Calculated properties

Ba₅P₃ (space group Pnma, #62), (001) slab by DFT (r2SCAN) (remark: on (001), C next to Ba, H to P) => energy of CH4's fragments side by side in r2SCAN 0.54 eV